DFT results

| Crystal | Symmetry | Method | Result |
|---|---|---|---|
| hexagonal Ti$_{6}$NiSn$_{2}$ | P$\bar{6}$2m, hexagonal | r²SCAN | bulk resistivity times mean free path along the axis where the product is largest 77.2 ×10⁻¹⁶ Ω m² |
| tetragonal CaAgGa$_{6}$ | P4/mmm, tetragonal | r²SCAN | bulk resistivity times mean free path along the axis where the product is largest 32.6 ×10⁻¹⁶ Ω m² |
| monoclinic Sc$_{2}$CrFeSi$_{2}$C | Cm, monoclinic | r²SCAN | bulk resistivity times mean free path along the axis where the product is largest 81.1 ×10⁻¹⁶ Ω m² |
| hexagonal YNi$_{3}$Be$_{2}$ | P6/mmm, hexagonal | r²SCAN | bulk resistivity times mean free path along the axis where the product is largest 16.6 ×10⁻¹⁶ Ω m² |
| monoclinic Sr$_{2}$Au$_{2}$Sb | C2/m, monoclinic | r2SCAN+rVV10 | bulk resistivity times mean free path along the axis where the product is largest 98.7 ×10⁻¹⁶ Ω m² |
| monoclinic Ca$_{2}$Mg$_{3}$Ga | Cm, monoclinic | r²SCAN | bulk resistivity times mean free path along the axis where the product is largest 34.6 ×10⁻¹⁶ Ω m² |
| YAgGa | P-62m | r²SCAN | bulk resistivity times mean free path along the axis where the product is largest 23.8 ×10⁻¹⁶ Ω m² |
| tetragonal Sc$_{2}$AgAu | P4/mmm, tetragonal | r²SCAN | bulk resistivity times mean free path along the axis where the product is largest 11.0 ×10⁻¹⁶ Ω m² |
| tetragonal CaPdGaGe$_{2}$ | I4mm, tetragonal | r²SCAN | bulk resistivity times mean free path along the axis where the product is largest 21.3 ×10⁻¹⁶ Ω m² |
| tetragonal Cu$_{2}$HgMnSe$_{4}$ | I$\bar{4}$2m, tetragonal | r²SCAN | bulk resistivity times mean free path along the axis where the product is largest 37.9 ×10⁻¹⁶ Ω m²; current spin polarization 100 % |
| orthorhombic Sr$_{3}$Sn$_{5}$ | Cmcm, orthorhombic | r²SCAN | bulk resistivity times mean free path along the axis where the product is largest 46.7 ×10⁻¹⁶ Ω m² |
| MgHfZr2 | R-3m | r²SCAN | bulk resistivity times mean free path along the axis where the product is largest 34.5 ×10⁻¹⁶ Ω m² |